Formula  Symmetry  Functional  evGW0 direct band gap [eV]
chalcopyrite BeGeP<sub>2</sub>  -  evGW0 from r²SCAN  2.17
ZnAs (zinc monoarsenide)  Pbca  evGW0 from r²SCAN  1.38